Simulation summary

orthorhombic Rb2Mn3Te4 (space group Ibam), compare: mixture by RPBE → volume in RPBE 36.34 Å³ per atom, formation energy in RPBE -0.657 eV per atom, largest moment on an atom in RPBE 4.19 μB